First-principles data

AlB2-type YB2 (space group P6/mmm) | PBE | density 5.06 g/cc | atomisation energy per atom 6.14 eV atom⁻¹ | electronic density of states at the Fermi level N(E_F) 0.32 per eV per atom; vs experiment: density = 5.05 g/cm³ (AlB2 type, calculated from the unit cell)
BiScSe3 (space group P2/m) | r2SCAN+rVV10 | density 6.12 g/cc | energy relative to the most stable decomposition products 61 meV/atom | atomisation energy per atom 4.12 eV atom⁻¹
Mn3Ir3Ge2B (space group P-62m) | r2SCAN | density 12.61 g/cc | energy relative to the most stable decomposition products 209 meV/atom | atomisation energy per atom 5.22 eV atom⁻¹ | electronic density of states at the Fermi level N(E_F) 0.53 per eV per atom
Bi3Te2S (space group P-3m1) | r2SCAN+rVV10 | density 7.83 g/cc | energy relative to the most stable decomposition products 53 meV/atom | atomisation energy per atom 2.85 eV atom⁻¹ | electronic density of states at the Fermi level N(E_F) 0.03 per eV per atom; vs experiment: density = 8.03 g/cm³ (sulphotsumoite, from X-ray cell)
dicalcium phosphate (space group P-1) | r2SCAN | density 2.88 g/cc | energy relative to the most stable decomposition products 36 meV/atom | atomisation energy per atom 5.29 eV atom⁻¹; vs experiment: density = 2.929 g/cm³ (monetite, 298 K)
BiYAg2S4 (space group R-3m) | r2SCAN | density 6.11 g/cc | energy relative to the most stable decomposition products 20 meV/atom | atomisation energy per atom 3.92 eV atom⁻¹
Sn2CoLa (space group Cmcm) | r2SCAN | density 7.71 g/cc | atomisation energy per atom 4.29 eV atom⁻¹
Th2N2Te (space group I4/mmm) | r2SCAN+rVV10 | density 9.42 g/cc | energy relative to the most stable decomposition products -360 meV/atom | atomisation energy per atom 7.08 eV atom⁻¹; vs experiment: density = 9.44 g/cm³ (U2N2Sb type, X-ray density, X-ray diffraction)